Simulation summary

DFT (r2SCAN) predicts that IrAlO4 [I41md] has a cell volume of 233.4 Å³ and a number of formula units Z of 4.